First-principles data

Compound & Space group & Theory & HSE06 conductivity effective mass of electrons [m0] \\
\hline
NaScTe$_2$ & R$\bar{3}$m & a thermal average over PBEsol's bands (fitted to HSE06's) & 0.591 \\
cristobalite-type BAsO$_4$ & - & a thermal average over PBEsol's bands (fitted to HSE06's) & 0.652 \\
BaMg$_2$P$_2$ & P$\bar{3}$m1 & a thermal average over PBEsol's bands (fitted to HSE06's) & 0.412 \\